Calculations on La2Pd4PtAu3Ag2 (space group Pm) with PET-MAD-S 1.6 (machine-learned potential) yield a unit cell volume (Z = 1) of 232.5 Å³.